Computed values

1. hexagonal perovskite Nb₄Ba₅O₁₅, electrons: r2SCAN + SOC maximum PF/τ at 300 K 15 ×10¹⁰ W/(m K² s), maximum PF/τ at 600 K 33 ×10¹⁰ W/(m K² s), maximum PF/τ at 900 K 46 ×10¹⁰ W/(m K² s)
2. InP₃ (R-3m, No. 166), electrons: HSE06 + SOC maximum PF/τ at 300 K 1.0 ×10¹⁰ W/(m K² s), maximum PF/τ at 600 K 3.3 ×10¹⁰ W/(m K² s), maximum PF/τ at 900 K 7.2 ×10¹⁰ W/(m K² s)
3. AlInCu₂S₄ (I-42m, No. 121), electrons: HSE06 + SOC maximum PF/τ at 300 K 1.9 ×10¹⁰ W/(m K² s), maximum PF/τ at 600 K 5.1 ×10¹⁰ W/(m K² s), maximum PF/τ at 900 K 12 ×10¹⁰ W/(m K² s)
4. Ca₄N₂S (Cmcm, No. 63), holes: r2SCAN + SOC maximum PF/τ at 300 K 9.2 ×10¹⁰ W/(m K² s), maximum PF/τ at 600 K 19 ×10¹⁰ W/(m K² s), maximum PF/τ at 900 K 25 ×10¹⁰ W/(m K² s)
5. Rb2PbCr2O8 (R-3m), holes: HSE06 + SOC (remark: The holes are so heavy that they may hop rather than move in bands, which the calculation assumes) maximum PF/τ at 300 K 14 ×10¹⁰ W/(m K² s), maximum PF/τ at 600 K 16 ×10¹⁰ W/(m K² s), maximum PF/τ at 900 K 17 ×10¹⁰ W/(m K² s)
6. PtMgO₃ (R3c, No. 161), electrons: r2SCAN + SOC (remark: The undoped crystal's own electrons and holes change the coefficient by 10 μV/K or more up to 10¹⁸ per cm³ at 900 K, and the second set's often at heavier doping and lower temperature too. Those values hang on the gap, and on giving electrons and holes the same relaxation time. r2SCAN usually makes a gap too narrow. HSE06 gives these bands a gap of 2.71 eV) maximum PF/τ at 300 K 30 ×10¹⁰ W/(m K² s), maximum PF/τ at 600 K 60 ×10¹⁰ W/(m K² s), maximum PF/τ at 900 K 77 ×10¹⁰ W/(m K² s)
7. Ca2ZnMoO6 (P21/c), electrons: HSE06 + SOC maximum PF/τ at 300 K 9.2 ×10¹⁰ W/(m K² s), maximum PF/τ at 600 K 16 ×10¹⁰ W/(m K² s), maximum PF/τ at 900 K 17 ×10¹⁰ W/(m K² s)
8. Rb2P3 (Fmmm), holes: r2SCAN + SOC (remark: The undoped crystal's own electrons and holes change the coefficient by 10 μV/K or more up to 10¹⁸ per cm³ at 900 K, and the second set's often at heavier doping and lower temperature too. Those values hang on the gap, and on giving electrons and holes the same relaxation time. r2SCAN usually makes a gap too narrow. HSE06 gives these bands a gap of 1.35 eV) maximum PF/τ at 300 K 4.0 ×10¹⁰ W/(m K² s), maximum PF/τ at 600 K 10 ×10¹⁰ W/(m K² s), maximum PF/τ at 900 K 15 ×10¹⁰ W/(m K² s)
9. CuSbS₃ (R-3, No. 148), electrons: HSE06 + SOC maximum PF/τ at 300 K 5.1 ×10¹⁰ W/(m K² s), maximum PF/τ at 600 K 13 ×10¹⁰ W/(m K² s), maximum PF/τ at 900 K 21 ×10¹⁰ W/(m K² s)
10. AgLaSrSeS₂ (Cmcm, No. 63), electrons: HSE06 + SOC maximum PF/τ at 300 K 5.0 ×10¹⁰ W/(m K² s), maximum PF/τ at 600 K 14 ×10¹⁰ W/(m K² s), maximum PF/τ at 900 K 24 ×10¹⁰ W/(m K² s)
11. Ga₂Sr₃N₄ (Pnna, No. 52), electrons: r2SCAN + SOC maximum PF/τ at 300 K 2.1 ×10¹⁰ W/(m K² s), maximum PF/τ at 600 K 5.9 ×10¹⁰ W/(m K² s), maximum PF/τ at 900 K 10 ×10¹⁰ W/(m K² s)
12. AgHg2InTe4 (I-42m), electrons: r2SCAN + SOC (remark: The undoped crystal's own electrons and holes change the coefficient by 10 μV/K or more up to 10¹⁸ per cm³ at 300 K, up to 10¹⁸ at 600 K and up to 10¹⁹ at 900 K, and the second set's often at heavier doping and lower temperature too. Those values hang on the gap, and on giving electrons and holes the same relaxation time. r2SCAN usually makes a gap too narrow. HSE06 gives these bands a gap of 0.25 eV) maximum PF/τ at 300 K 0.53 ×10¹⁰ W/(m K² s), maximum PF/τ at 600 K 2.3 ×10¹⁰ W/(m K² s), maximum PF/τ at 900 K 6.2 ×10¹⁰ W/(m K² s)
13. Ba₂P₇Cl (P2₁/m, No. 11), electrons: r2SCAN + SOC maximum PF/τ at 300 K 6.7 ×10¹⁰ W/(m K² s), maximum PF/τ at 600 K 18 ×10¹⁰ W/(m K² s), maximum PF/τ at 900 K 27 ×10¹⁰ W/(m K² s)
14. CaGa2As2 (R-3m), holes: r2SCAN + SOC (remark: The undoped crystal's own electrons and holes change the coefficient by 10 μV/K or more up to 10¹⁹ per cm³ at 600 K and up to 10¹⁹ at 900 K, and the second set's often at heavier doping and lower temperature too. Those values hang on the gap, and on giving electrons and holes the same relaxation time. r2SCAN usually makes a gap too narrow. HSE06 gives these bands a gap of 0.38 eV) maximum PF/τ at 300 K 2.1 ×10¹⁰ W/(m K² s), maximum PF/τ at 600 K 5.5 ×10¹⁰ W/(m K² s), maximum PF/τ at 900 K 10 ×10¹⁰ W/(m K² s)
15. rhombohedral perovskite CsGeBr₃, holes: HSE06 + SOC maximum PF/τ at 300 K 1.5 ×10¹⁰ W/(m K² s), maximum PF/τ at 600 K 4.0 ×10¹⁰ W/(m K² s), maximum PF/τ at 900 K 7.5 ×10¹⁰ W/(m K² s)
16. Ba₃Ge₂B₆O₁₆ (P-1, No. 2), electrons: r2SCAN + SOC maximum PF/τ at 300 K 3.2 ×10¹⁰ W/(m K² s), maximum PF/τ at 600 K 8.5 ×10¹⁰ W/(m K² s), maximum PF/τ at 900 K 14 ×10¹⁰ W/(m K² s)